DFT results

La4AgGa2 (space group R-3m) by r²SCAN => Im ε_inter at ħω = 3 eV 11, Im ε_inter at ħω = 5 eV 6.4
Zr8Al2C3N3 (space group P-3m1) by r²SCAN => average atomic basin volume of zirconium from Bader analysis 13.1 Å³, average atomic basin volume of aluminum from Bader analysis 25.1 Å³, average atomic basin volume of carbon from Bader analysis 14.3 Å³, average atomic basin volume of nitrogen from Bader analysis 12.8 Å³